- Ca3Au8Sb3 [C2/m, #12]: r²SCAN resistivity times mean free path along worst axis 45.7 ×10⁻¹⁶ Ω m²
- EuCu2Sn2 [C2/m]: r²SCAN resistivity times mean free path along worst axis 18.8 ×10⁻¹⁶ Ω m²
- WRh6Sn [P4/mmm, #123]: r²SCAN resistivity times mean free path along worst axis 15.3 ×10⁻¹⁶ Ω m²
- NiTeSe [Pmn21, #31]: r²SCAN resistivity times mean free path along worst axis 449 ×10⁻¹⁶ Ω m²
- Mg2Ga5 [C2/m, #12]: r²SCAN resistivity times mean free path along worst axis 9.55 ×10⁻¹⁶ Ω m²
- Sr2Ag3Zn2 [C2/m, #12]: r²SCAN resistivity times mean free path along worst axis 21.2 ×10⁻¹⁶ Ω m²
- Y3FeAl3Sn2 [P-62m, #189]: r²SCAN resistivity times mean free path along worst axis 508 ×10⁻¹⁶ Ω m²
- Ca3Pd4In7 [C2/m]: r²SCAN resistivity times mean free path along worst axis 28.3 ×10⁻¹⁶ Ω m²
- CaInGaBi [Pmmm, #47]: r2SCAN+rVV10 resistivity times mean free path along worst axis 13.7 ×10⁻¹⁶ Ω m²
- SrPd3Zn9 [C2/m, #12]: r²SCAN resistivity times mean free path along worst axis 16.5 ×10⁻¹⁶ Ω m²
- Mg2InGa4 [P1, #1]: r²SCAN resistivity times mean free path along worst axis 26.1 ×10⁻¹⁶ Ω m²
- BaRh6Ge3Si [P-6m2, #187]: r²SCAN resistivity times mean free path along worst axis 23.8 ×10⁻¹⁶ Ω m²